Computed values

Task: estimate the r²SCAN + spin-orbit coupling result for tetragonal MnPd<sub>4</sub>Au<sub>4</sub> (No. 139).
Answer: Pd orbital magnetic moment (spin quantization axis along c) 0.004 μB, Au orbital magnetic moment (spin quantization axis along c) 0.008 μB, μ<sub>orb</sub> of Pd (spins ∥ a) 0.003 μB and μ<sub>orb</sub> of Au (spins ∥ a) 0.008 μB